According to LDA, Cd₅STe₄ in R3m, No. 160 has a conventional cell volume (hexagonal axes, 30 atoms) of 936.8 Å³. According to PBE, TbSF in P6₃/mmc, No. 194 has a cell volume of 103.4 Å³ and a number of atoms in the cell of 6. According to PET-MAD-S 1.6 (machine-learned potential), Ti₃NiSi₄ in Pm, No. 6 has a cell volume of 112.5 Å³ and a number of formula units Z of 1. At the HSEsol level, MgCdPN₃ in Cc, No. 9 shows a volume of the unit cell (Z = 4) of 275.0 Å³. At the SCAN level, ScN in P63/mmc shows a unit-cell volume (4 atoms) of 53.39 Å³ and a volume per atom of 13.35 Å³. According to PBEsol, omega-phase zirconium has a unit cell volume of 66.60 Å³ and a number of atoms in the cell of 3. According to PBE, Ca₂HfNbO₆ in P4/mmm, No. 123 has a unit cell volume (10 atoms) of 134.7 Å³ and a volume per atom of 13.47 Å³. According to PBEsol, half-Heusler NiMnSb has a unit-cell volume (12 atoms) of 196.7 Å³. According to r2SCAN, Pb₂ZnF₆ in Cmce, No. 64 has a cell volume (36 atoms) of 491.8 Å³. According to PBEsol, MgCdHgTe₃ in Cm, No. 8 has a volume of the unit cell (12 atoms) of 407.9 Å³ and a volume per atom of 33.99 Å³. According to r²SCAN+rVV10, Tl₂GaAlTe₄ in I-42m, No. 121 has a volume of the unit cell of 492.6 Å³, a number of formula units Z of 2 and a volume per atom of 30.79 Å³. According to PBEsol, Nb3Mo3C4 in P4mm has a volume of the unit cell (Z = 1) of 120.5 Å³. At the r²SCAN+D3(BJ)+SOC level, Zr₆CuSn in Pm-3, No. 200 shows a unit cell volume (Z = 1) of 166.3 Å³. According to r²SCAN+rVV10, potassium tritelluride in Pnma, No. 62 has a conventional cell volume of 735.8 Å³, a number of formula units Z of 4 and a volume per atom of 36.79 Å³. At the r2SCAN level, Sn₃Si₄ in R-3m, No. 166 shows a cell volume (hexagonal axes, Z = 6) of 1099 Å³. At the r2SCAN level, jalpaite Ag₃CuS₂ shows a unit cell volume (48 atoms) of 879.4 Å³. At the WC level, CaZnS₂ in Pmmn, No. 59 shows a conventional cell volume of 153.6 Å³, a number of formula units Z of 2 and a volume per atom of 19.20 Å³. At the r2SCAN level, TlHfS₂F in P2₁/m, No. 11 shows a unit cell volume of 237.3 Å³ and a number of formula units Z of 2. At the OFR2 level, Hf₂SiGeO₈ in I-4m2, No. 119 shows a volume of the conventional unit cell of 266.2 Å³, a number of formula units Z of 2 and a volume per atom of 11.09 Å³. According to PET-OMat-S (machine-learned potential), thallium bismuth sulfide in R-3m, No. 166 has a cell volume V (hexagonal axes, Z = 3) of 332.6 Å³. At the rSCAN level, RuAl₃ in P6₃/mmc, No. 194 shows a unit cell volume (8 atoms) of 121.5 Å³. According to r2SCAN, ScMnFeCo₃ in R3m, No. 160 has a conventional cell volume (hexagonal axes, Z = 3) of 237.3 Å³. At the r²SCAN+U level, KPb₂FeO₆ in Pm, No. 6 shows a unit-cell volume (Z = 2) of 356.0 Å³. At the PBE+D3(BJ) level, SnReS₃Se in P3m1, No. 156 shows a unit cell volume (Z = 2) of 243.0 Å³.